Calculated properties

formula & symmetry & system & method & remark & result \\
\hline
CoRu3 & P-6m2 & at 300 K & DFT-r2SCAN & - & median free path (heat carriers) 21 nm; median speed (heat carriers) 2.2 km/s; median lifetime (heat carriers) 9.4 ps \\
HfZr$_2$TiN$_4$ & P2/m & - & DFT-r2SCAN & - & interband ε2 (0.5 eV) 46; interband ε2 (0.75 eV) 13; interband ε2 (1 eV) 6.2; interband ε2 (1.25 eV) 4.0; interband ε2 (1.5 eV) 3.2; interband ε2 (2 eV) 2.2 \\
HfTaNbIr & F-43m & - & DFT-PBEsol & - & lowest optical phonon at the zone centre (negative if imaginary) 145.3 cm⁻¹ \\
ordered Mo$_{0.5}$W$_{0.5}$O$_2$ & P-42$_1$m & - & DFT (LDA) & - & density of states within about 0.4 eV of the Fermi level 0.267 states/eV per atom \\
Lu$_2$O$_3$ & R-3c & - & DFT-r2SCAN & - & rms displacement at 298 K (Lu, c) 0.066 Å; rms displacement at 298 K (Lu, perpendicular to c) 0.062 Å; rms displacement at 298 K (O, c) 0.080 Å; rms displacement at 298 K (O, perpendicular to c) 0.073 Å \\
YAu$_4$Ag$_2$ & I4/mmm & - & PET-MAD-S 1.6 (machine-learned potential) & - & formation energy -0.41 eV/atom \\
Mg8Cu2Ag & C2/m & - & DFT-r2SCAN & - & mean Bader charge (Mg) 1.10 e; mean Bader charge (Cu) -2.69 e; mean Bader charge (Ag) -3.44 e \\
CoOsF6 & R-3 & (11-20) surface, 5.2 Å film & HISS & - & net magnetic moment 0.88 μB/atom \\
Hf$_2$GeSi$_2$ & P4/mbm & - & OFR2 & - & formation energy -0.34 eV/atom \\
Ni$_3$Al$_4$ & Ia-3d & Ni 2p3/2 core level & DFT-HSE06 & - & binding energy from the Fermi level 851.04 eV \\
ordered Zn$_{0.5}$Cd$_{0.5}$Se & P-4m2 & - & PET-OMat-S (machine-learned potential) & - & lowest optical phonon at the zone centre (negative if imaginary) 39.96 cm⁻¹ \\
MgGeP$_2$(001) [I-42d]/ZnSnP$_2$(100) [I-42d] stack & - & - & r2SCAN+rVV10 with dielectric-dependent hybrid r2SCAN band edges & not checked against measurements & valence offset (film less substrate) -0.37 eV; conduction offset (film less substrate) 0.12 eV \\